a-Zr40Cu35Al15Ni10 (at.%) was studied in r²SCAN (remark: a learned potential made the glass), where its Kubo–Greenwood electrical resistivity at 300 K equals 186 micro-ohm cm.
Within r²SCAN, a-W50Ni25P25 (remark: a learned potential made the glass) is found to have a Kubo–Greenwood electrical resistivity at 300 K of 180 micro-ohm cm.